crystal, symmetry, case, theory, inelastic lifetime τ of 2 eV electrons in the G0W0 approximation [fs], inelastic mean free path (IMFP) of 2 eV electrons from G₀W₀ [nm], inelastic lifetime τ of 2 eV holes in the G0W0 approximation [fs], hole IMFP at 2 eV (G0W0) [nm], inelastic mean free path (IMFP) of 5 eV electrons from G₀W₀ [nm]
Hf4CN3, P4/mmm, start: r²SCAN, G0W0@r2SCAN, 8.5, 8.1, 9.7, 7.4, 1.2